At the r2SCAN+U+rVV10 level, PbMnCl6 in C2/c shows a 6s orbital population per Pb atom (occupied states) of 2.0, a lead 6s band centre (filled states only, valence band top at zero) of -5.84 eV, a 6p orbital population per Pb atom (occupied states) of 1.2, a 3d orbital population per Mn atom (occupied states) of 5.0, a manganese 3d band centre (filled states only, valence band top at zero) of -3.84 eV and a 3p orbital population per Cl atom (occupied states) of 5.4.
At the r2SCAN+rVV10 level, monoclinic RbTlOsCl6 in C2, #5 shows a 4p orbital population per Rb atom (occupied states) of 6.0, a rubidium 4p band centre (filled states only, valence band top at zero) of -10.31 eV, a 6s orbital population per Tl atom (occupied states) of 1.9, a thallium 6s band centre (filled states only, valence band top at zero) of -4.06 eV, a 6p orbital population per Tl atom (occupied states) of 0.8 and a 5d orbital population per Os atom (occupied states) of 6.0.